{"formula": "ScWMn", "sg": "Imma, No. 74", "xc": "r2SCAN", "(ρλ)_max (worst transport axis) [×10⁻¹⁶ Ω m²]": 27.3}
{"formula": "BaPt₂P₃", "sg": "P2₁/c, No. 14", "case": "Hᵢ", "xc": "HSE06", "ε(+1/0) − E_v [eV]": 0.46, "donor ionization energy (+1/0) [eV]": 0.01}
{"formula": "Ta6Cd3Ag", "sg": "Amm2", "xc": "r2SCAN+SOC", "cell volume per atom [Å3/atom]": 18.6}
{"formula": "KNaW2O6", "sg": "P4/mmm", "xc": "r2SCAN", "formation enthalpy [eV per atom]": -2.31}
{"formula": "Cs₃MgCd₂Cl₉", "sg": "P3̄m1, No. 164", "xc": "r2SCAN+rVV10", "calculated band gap E_g [eV]": 3.27}
{"formula": "Ca₄PtGe₃", "sg": "Pmm2, No. 25", "xc": "r2SCAN", "Pt–Ge nearest-neighbor distance [Å]": 2.47, "distance between nearest germanium atoms [Å]": 2.58, "Ca–Ge nearest-neighbor distance [Å]": 3.08, "Ca–Pt nearest-neighbor distance [Å]": 3.09}
{"formula": "Ta₇MnC₈", "sg": "Fm3̄m, No. 225", "case": "(100) face", "xc": "r2SCAN", "specific surface energy [J m⁻²]": 1.49}
{"formula": "YCo9Si2", "sg": "I41/amd", "xc": "r2SCAN", "CIELAB a* − b*": 2.6}
{"formula": "C₉H₉Cl₃", "sg": "P1̄, No. 2", "xc": "r2SCAN+rVV10", "effective mass of holes at 9° to the a-axis [m0]": 4.4, "hole band mass in a direction inclined at 9° to [001] [m0]": 7.0, "hole effective mass m_h* at 2° from the b* axis [m0]": 30}
{"formula": "Rb₂NaAlH₆", "sg": "Fm3̄m, No. 225", "case": "Ge_Al, 1 in 4", "xc": "TM", "remark": "doubtful", "net spin magnetisation per cell [Bohr magnetons]": 0.481, "largest local magnetic moment (spin contribution) [Bohr magnetons]": 0.086}
{"formula": "PbGe₈Si₃", "sg": "P3m1, No. 156", "xc": "LDA", "cell volume per atom [Å3/atom]": 23.1}
{"formula": "LiTa3O8", "sg": "C2/c", "case": "Ta vacancy, site 8f at 0.24 0.09 0.75", "xc": "r2SCAN with HSE06 band edges", "ZPL (h⁺ capture at q = -3) [eV]": 2.53}
{"formula": "RaBrF", "sg": "P4/nmm", "xc": "r2SCAN+rVV10", "average electron effective mass [m0]": 0.46}
{"formula": "La₂Rh₂PdSn₃", "sg": "Amm2, No. 38", "xc": "PET-MAD-S 1.6 (machine-learned potential)", "formation enthalpy [eV per atom]": -0.84}
{"formula": "Ta₅Nb₂Co₆", "sg": "R3̄m, No. 166", "xc": "r2SCAN", "V_zz at the Nb nucleus [×10²¹ V/m²]": 0.77, "η_Q(Nb)": 0.52, "magnitude of e²qQ/h at the Nb site [MHz]": 5.96, "highest-frequency Nb NQR line [MHz]": 0.971, "V_zz at the Co nucleus [×10²¹ V/m²]": 1.75, "η_Q(Co)": 0.36}
{"formula": "YZnSn", "sg": "P6₃/mmc, No. 194", "xc": "MACE-MPA-0 (machine-learned potential)", "cell volume per atom [Å3/atom]": 23.0}
{"formula": "Ga₀.₄₃₇₅In₀.₅₆₂₅P/Al₀.₆₂₅In₀.₃₇₅P interface, strained to GaAs (001)", "xc": "HSE06 + SOC", "E_c(Al0.625In0.375P) - E_c(Ga0.4375In0.5625P) [eV]": -0.047, "E_v(Ga0.4375In0.5625P) - E_v(Al0.625In0.375P) [eV]": 0.353, "calculated E_g(Ga0.4375In0.5625P) [eV]": 1.835, "calculated E_g(Al0.625In0.375P) [eV]": 2.141}
{"formula": "CaGe3S4", "sg": "Cmcm", "case": "electrons", "xc": "r2SCAN + SOC", "remark": "The undoped crystal's own electrons and holes change the coefficient by 10 μV/K or more up to 10¹⁸ per cm³ at 900 K, and the second set's often at heavier doping and lower temperature too. Those values hang on the gap, and on giving electrons and holes the same relaxation time. r2SCAN usually makes a gap too narrow. HSE06 gives these bands a gap of 1.10 eV", "thermoelectric power at room temperature and a carrier density of 1e+18 cm⁻³ [μV/K]": -404, "thermoelectric power at room temperature and a carrier density of 1e+19 cm⁻³ [μV/K]": -217, "thermoelectric power at room temperature and a carrier density of 1e+20 cm⁻³ [μV/K]": -91, "thermoelectric power at room temperature and a carrier density of 1e+21 cm⁻³ [μV/K]": -58}
{"formula": "tetragonal zircon BiVO₄", "sg": "I4₁/amd, No. 141", "xc": "PBEsol", "formation enthalpy [eV per atom]": -2.02}
{"formula": "P-4m2 AlInP2(112) [zincblende (110)] on I-42d CuInSe2(110), fit 2", "xc": "r2SCAN+rVV10", "work of separation (WoS) [J m⁻²]": 1.49, "d_min across the interface [Å]": 2.23, "dipole at the interface [eV]": -0.02}
{"formula": "half-Heusler LiAlSn", "sg": "F4̄3m, No. 216", "xc": "r2SCAN", "average electron effective mass [m0]": 0.33}
{"formula": "Sr₃Sn₄Bi", "sg": "I4/mcm, No. 140", "xc": "r2SCAN", "shear modulus μ [GPa]": 12.7, "tensile modulus [GPa]": 33.8, "Poisson's ratio ν": 0.33, "volumetric mass density [g/cc]": 6.03, "bulk modulus B [GPa]": 33.1, "elastic anisotropy (universal index)": 5.4}
{"formula": "Sc3C2Br", "sg": "P63/mmc", "xc": "r2SCAN", "energy separation between the two highest valence bands [eV]": 0.00}
{"formula": "MgMnF₆", "sg": "R3̄, No. 148", "case": "at 300 K", "xc": "r2SCAN+U", "lattice thermal conductivity along the a axis within a single 100 nm grain [W m-1 K-1]": 5.8, "lattice thermal conductivity κ_L of an individual 100 nm crystallite along the b axis [W m-1 K-1]": 5.8, "single-grain lattice thermal conductivity κ_l (c axis, 100 nm grain) [W m-1 K-1]": 7.4}
{"formula": "HfZr₃N", "sg": "Pm3̄m, No. 221", "xc": "r2SCAN", "Drude plasma energy [eV]": 4.3, "r.m.s. band velocity at the Fermi level [×10⁶ m/s]": 0.39, "ħω_ln [meV]": 16, "ħω̄_2 [meV]": 21, "electron-phonon coupling constant λ times mean square phonon energy [meV²]": 230, "phonon energy at which the cumulative electron-phonon coupling λ(ω) reaches half its total [meV]": 17}
{"formula": "SrAg2SnS4", "sg": "I222", "xc": "r2SCAN", "remark": "signs depend on the cell's orientation", "r52 (ionic) [pm/V]": -2.72, "r41 (ionic) [pm/V]": -2.58, "r63 (ionic) [pm/V]": -1.78}
{"formula": "Y₃Pd₂Zn₉", "sg": "Immm, No. 71", "xc": "r2SCAN, Reuss's bound at 300 K", "r2SCAN Reuss-averaged bulk modulus at room temperature [GPa]": 88.1}
{"formula": "Ac3Mg2VO9", "sg": "P-3m1", "xc": "r2SCAN", "calculated band gap E_g [eV]": 1.46}
{"formula": "TiMn₂B₄", "sg": "Immm, No. 71", "xc": "r2SCAN", "unscreened plasma frequency [eV]": 3.84, "RMS Fermi velocity [×10⁵ m/s]": 4.26, "figure of merit ρ_0λ [×10⁻¹⁶ Ω m²]": 15.1, "minimum plasma energy ħω_p [eV]": 3.33, "ω_p,max [eV]": 4.36, "best-axis ρλ [×10⁻¹⁶ Ω m²]": 12.0}
{"formula": "Sc₂GaAl₂", "sg": "Amm2, No. 38", "xc": "r2SCAN", "shear modulus μ [GPa]": 63.7, "tensile modulus [GPa]": 154, "Poisson's ratio ν": 0.21, "volumetric mass density [g/cc]": 3.86, "bulk modulus B [GPa]": 86.8, "elastic anisotropy (universal index)": 0.40}
{"formula": "Ba2GeO4", "sg": "Pnma", "case": "at 300 K", "xc": "r2SCAN", "wavenumber below which vibrational modes carry 50% of the heat current [cm-1]": 36, "wavenumber below which vibrational modes carry 90% of the heat current [cm-1]": 130}
{"formula": "ScTa₀.₂₅Nb₀.₇₅O₄", "sg": "P2/c, No. 13", "case": "random substitutional alloy", "xc": "HSE06", "calculated band gap E_g [eV]": 5.22}